NiLi (space group No. 221) by PBEsol (remark: doubtful) → conventional cell volume (Z = 1) 21.72 Å³